Computed values

CdRhH6 [R-3, rhombohedral] by DFT (r2SCAN) → volume of the conventional unit cell (hexagonal axes, Z = 3) 203.4 Å³
Xe [Im-3m] by rVV10 → volume of the unit cell 111.4 Å³, number of atoms in the cell 2, volume per atom 55.69 Å³
In4GaAs5 [I-4, tetragonal] by r2SCAN+rVV10 → unit cell volume 539.2 Å³, number of formula units Z 2
Tl6BiSbO6 [Cm] by DFT (PBE) → unit cell volume 700.3 Å³, number of atoms in the cell 28
Nb2NiPd [P4/mmm, tetragonal] by DFT (r2SCAN) → conventional cell volume 60.40 Å³, number of formula units Z 1, volume per atom 15.10 Å³
TaNbCN [Cm, monoclinic] by PET-OMAD-S (machine-learned potential) → volume of the unit cell 87.66 Å³, number of formula units Z 2
AgBF4 [Cmcm, orthorhombic] by DFT (r2SCAN) → unit cell volume 320.5 Å³, number of formula units Z 4
Sr2CeNb2N6 [I4/mmm, tetragonal] by hybrid DFT (HSE06) → unit cell volume 323.4 Å³, number of formula units Z 2
GeBi2Se [I4/mmm, tetragonal] by r2SCAN+D4 → cell volume (8 atoms) 223.8 Å³
VMnIrPt [Pmmm, orthorhombic] by MACE-MPA-0 (machine-learned potential) → conventional cell volume (4 atoms) 56.11 Å³
K4IBrCl2F4 [Amm2, orthorhombic] by hybrid DFT (HSE06) → cell volume (24 atoms) 608.1 Å³
LiGaS2 [I-42d, tetragonal] by SevenNet-0 (machine-learned potential) → cell volume V (16 atoms) 327.3 Å³
TaV3Pd4 [I4mm, tetragonal] by DFT (r2SCAN) → unit cell volume 236.8 Å³, number of atoms in the cell 16, volume per atom 14.80 Å³
CaBiI [I4/mmm, tetragonal] by r2SCAN+rVV10 → unit cell volume (12 atoms) 387.8 Å³
Sc6Al3InN10 [Amm2, orthorhombic] by DFT (r2SCAN) → cell volume V 430.9 Å³, number of formula units Z 2
Zn3HfRh8 [P3m1, trigonal] by r2SCAN+SOC → cell volume (12 atoms) 182.9 Å³
MgIn2SiN4 [Pmn21, orthorhombic] by hybrid DFT (HSE06) → cell volume V 205.8 Å³, number of atoms in the cell 16
CuAsTe [Pnma, orthorhombic] by DFT (r2SCAN) → unit cell volume (12 atoms) 296.5 Å³
ScTe [P63/mmc, hexagonal] by MS2 → unit cell volume 200.1 Å³, number of formula units Z 4, volume per atom 25.01 Å³
VSiC2 [P63mc, hexagonal] by DFT (PBE) → cell volume V (8 atoms) 89.02 Å³
KLiS2O7 [P1] by DFT (r2SCAN) → unit cell volume (Z = 1) 168.6 Å³
BiCdO2Cl [P21/m, monoclinic] by r2SCAN+rVV10 → conventional cell volume 185.3 Å³, number of atoms in the cell 10
Mo2CSi [R-3m] by DFT (r2SCAN) → unit cell volume (hexagonal axes) 155.0 Å³, number of atoms in the cell 12
ZrGe3 [Cmcm, orthorhombic] by r2SCAN+rVV10 → unit cell volume (16 atoms) 290.9 Å³, volume per atom 18.18 Å³
Li4NCl [R-3m, rhombohedral] by DFT (PBEsol) → volume of the conventional unit cell (hexagonal axes, 18 atoms) 221.7 Å³
Ir2PbGe [P-6m2, hexagonal] by HISS → volume of the unit cell 72.53 Å³, number of formula units Z 1
Cu6InGe [P4/mmm, tetragonal] by PET-OMat-S (machine-learned potential) → unit cell volume (8 atoms) 108.1 Å³
Au2ZnAl [P4mm, tetragonal] by DFT (r2SCAN) → unit cell volume 65.60 Å³, number of atoms in the cell 4
Mg2ZnO3 [Cc] by DFT (r2SCAN) → unit cell volume (Z = 4) 283.7 Å³
Cu2TeI6 [R-3] by rVV10 → unit cell volume (hexagonal axes, Z = 3) 962.6 Å³
CeCuOS [P4/nmm] by MACE-MPA-0 (machine-learned potential) → volume of the conventional unit cell 131.1 Å³, number of atoms in the cell 8, volume per atom 16.39 Å³
WMo3Co4 [P-6m2, hexagonal] by MACE-MPA-0 (machine-learned potential) → volume of the unit cell 105.4 Å³, number of formula units Z 1